DFT results

cubic Mn2VGa in Fm-3m was studied in PBE, where its unit cell volume (Z = 4) equals 196.6 Å³.
trigonal Ti2SnSe6 in P-31m was studied in r²SCAN+rVV10, where its volume of the unit cell (Z = 1) equals 213.5 Å³.
Within r²SCAN+D4, cubic PrH2 is found to have a unit-cell volume of 169.8 Å³ and a number of atoms in the cell of 12.
rhombohedral AlGaO3 in R3c was studied in r2SCAN, where its cell volume (hexagonal axes, Z = 6) equals 271.2 Å³.
orthorhombic GaAl3As4 in Amm2 was studied in r²SCAN+D3(BJ)-ATM, where its volume of the unit cell (16 atoms) equals 361.7 Å³.
orthorhombic Mg2Pd3Cu3 in Pmmm was studied in r2SCAN, where its unit cell volume (8 atoms) equals 111.5 Å³.
rhombohedral Pd2AuSn4 in R-3m was studied in PET-OMat-S (machine-learned potential), where its unit cell volume (hexagonal axes, 21 atoms) equals 475.5 Å³.
Within r²SCAN+D3(BJ)-ATM, tetragonal BaSrZr2O6 in I-42m is found to have a unit-cell volume of 285.9 Å³, a number of formula units Z of 2 and a volume per atom of 14.30 Å³.